Calculated properties

| compound | space group | functional | result |
|---|---|---|---|
| Na2C3O2 | C2/c, monoclinic | r2SCAN meta-GGA | conventional cell volume 373.2 Å³; number of atoms in the cell 28 |
| Rh3Mn2Sb | P-3m1, trigonal | r2SCAN meta-GGA | conventional cell volume 89.91 Å³; number of formula units Z 1; volume per atom 14.98 Å³ |